Crystal  Space group  Functional  Result
orthorhombic CeRbSe3Zn  Cmcm  r2SCAN+rVV10  spacing between the uppermost valence band and the next one of like spin 0.00 eV; energy offset to the valence-band maximum of the other spin channel 1.53 eV
orthorhombic BaNiO5Y2  Immm  r2SCAN+U  spacing between the uppermost valence band and the next one of like spin 0.35 eV
trigonal In2Te4V  P-3m1  r2SCAN+rVV10  spacing between the uppermost valence band and the next one of like spin 0.00 eV
monoclinic Cl2CoO6Se2Sr2  P2_1/c  r2SCAN+U  spacing between the uppermost valence band and the next one of like spin 0.00 eV
tetragonal MgMnTe2  P-4m2  r2SCAN+rVV10  spacing between the uppermost valence band and the next one of like spin 0.00 eV
K3CdMn2F9  P-3m1  r2SCAN+U  spacing between the uppermost valence band and the next one of like spin 0.00 eV
Li4OsO5  I4/m  DFT (r2SCAN)  spacing between the uppermost valence band and the next one of like spin 0.02 eV
PbCdMn2Br8  P2/m  r2SCAN+U+rVV10  spacing between the uppermost valence band and the next one of like spin 0.10 eV